{"compound": "Cs₂K₂IrO₄", "space_group": "C2/m", "method": "r2SCAN meta-GGA", "m_e*[010] [m_0]": 4.6}